Cs₂HgBiH (P2₁/m, no. 11) by r2SCAN+rVV10 → hull distance 14 meV atom⁻¹, cohesion energy 1.81 eV per atom, volumetric mass density 5.83 g cm⁻³, formation energy per atom including spin-orbit coupling -0.390 eV per atom
CoPuF₆ (R3̄, no. 148) by r2SCAN+U → hull distance 64 meV atom⁻¹, volumetric mass density 5.67 g cm⁻³